- CaLa3Mg (space group C2/m, No. 12): DFT (r2SCAN) log moment slope with log volume 2.74, hydrostatic bulk modulus 22.6 GPa
- CoNi15Ge4 (space group P4/mmm, No. 123): DFT (r2SCAN) magnetisation 0.30 T, spin polarisation at Fermi level -62 %
- rutile TiO2 (space group P42/mnm), F on O's site next to a vacancy of Ti: DFT (r2SCAN) (remark: sensitive to the host's soft mode; the host may rearrange around F_O–v_Ti(0); F_O–v_Ti can rearrange into a lower defect) metastable transition level above valence band (0/-1) 0.57 eV
- C7H6N4S (space group P-1, No. 2), pressure: 1 GPa: rVV10 calculated band gap 1.82 eV
- GdIr3B2 (space group P6/mmm, No. 191): DFT (r2SCAN) calculated band gap with spin-orbit coupling 0.00 eV
- NaInO2 (space group R-3m), (10-14) surface: band alignment in G0W0 (on r2SCAN's bands) surface ionisation energy by G0W0 6.78 eV, surface electron affinity by G0W0 at the most stable face 2.48 eV
- KAtBr2 (space group R-3m, No. 166): r2SCAN+SOC valence spin splitting 0.00 meV, valence spin splitting coefficient α 0.00 eV Å, conduction spin splitting 0.00 meV, conduction spin splitting coefficient α 0.00 eV Å
- silver nitrite (space group Imm2, No. 44), hole transport: r2SCAN+SOC (remark: The undoped crystal's own electrons and holes change the coefficient by 10 μV/K or more up to 10¹⁸ per cm³ at 900 K, and the second set's often at heavier doping and lower temperature too. Those values hang on the gap, and on giving electrons and holes the same relaxation time. r2SCAN usually makes a gap too narrow. HSE06 gives these bands a gap of 2.65 eV) highest power factor over relaxation time (300 K) 17 ×10¹⁰ W/(m K² s), highest power factor over relaxation time (600 K) 49 ×10¹⁰ W/(m K² s), highest power factor over relaxation time (900 K) 74 ×10¹⁰ W/(m K² s)
- ZrW2AlC2 (space group P6_3/mmc, No. 194): DFT (PBEsol) lowest optical phonon at the zone centre (negative if imaginary) 52.85 cm⁻¹, resistivity from phonons at 300 K (in the basal plane) 55.42 μΩ cm, resistivity from phonons at 300 K (along c) 106.7 μΩ cm, electron-phonon coupling constant λ 0.732, electrons' mean free path at 300 K 2.448 nm
- Ca4BiO(PO4)3 (space group P21/m): DFT (r2SCAN) hole mass (along b) 1.4 m_e, hole mass (at 3° from [101]) 1.7 m_e, hole mass (at 4° from [10−1]) 23 m_e
- FeCrF5 (space group P-1, No. 2): r2SCAN+U electron density of states mass 1.5 m_e, effective density of conduction states at 300 K 4.5e+19 per cm³, distance to the next conduction band of its spin 0.21 eV, distance to the conduction bottom of the other spin 0.06 eV, hole mass 17 m_e, hole density of states mass 17 m_e
- ordered CdTe0.75Se0.25 (space group P-43m, No. 215): DFT (r2SCAN) Frohlich mass (hole) 0.57 m_e, Frohlich mass (electron) 0.091 m_e
- CdGa2Te2Se2 (space group C2): hybrid DFT (HSE06) calculated band gap 1.96 eV
- BaYSe2F (space group P4/mmm, No. 123): r2SCAN+rVV10 shear modulus 34.9 GPa, Young's modulus 88.1 GPa, Poisson ratio 0.26, density 4.99 g/cm³, hydrostatic bulk modulus 61.6 GPa, universal anisotropy index 1.2
- Mn3SnO8 (space group P2, No. 3): r2SCAN+U largest spin moment within a sphere 2.60 μB
- Sr3Fe3NbSi2O14 (space group P321), at 300 K: r2SCAN+U frequency below which heat is carried (50%) 68 cm-1, frequency below which heat is carried (90%) 307 cm-1
- Cu3Al(100) covered by Na(111): r2SCAN+rVV10 work of separation 1.24 J/m², shortest distance across 2.64 Å, contact potential -2.28 eV
- BaPd2SnAs (space group I4/mmm, No. 139): DFT (r2SCAN) field gradient Vzz (Ba) 1.17 ×10²¹ V/m², field gradient's asymmetry (Ba) 0.00, quadrupole coupling size (Ba) 6.70 MHz, highest NQR line (Ba) 3.35 MHz, field gradient Vzz (Sn) -15.2 ×10²¹ V/m², field gradient's asymmetry (Sn) 0.00
- W3MoSe8 (space group P-6m2), Si on Se's site: the study of a defect (r2SCAN+rVV10, along one configuration coordinate) width of the defect's emission band at half its height, at 300 K 0.27 eV, defect's Huang-Rhys factor 7.6
- Sr3PCl3 (space group Pm-3m, No. 221): DFT (r2SCAN) mean electron effective mass 0.44 electron masses
- Na2TlGdO4 (space group Fmmm, No. 69): DFT (r2SCAN) energy above hull 28 meV/atom, cohesive energy 4.51 eV/atom, density 7.10 g/cm³, formation energy with spin-orbit coupling -2.043 eV/atom
- WVS4 (space group Pmma), sheet, 1 layer: rev-vdW-DF2 cleavage energy 0.42 J/m²
- α-gallium nitride, Zn substituting for Ga (ZnGa): r2SCAN with HSE06 band edges (remark: further charges may be stable) unpaired electrons (charge 0) 1, unpaired electrons (charge -1) 0.00
- AgTe5 (space group Cmcm): r2SCAN+rVV10 bulk modulus 52 GPa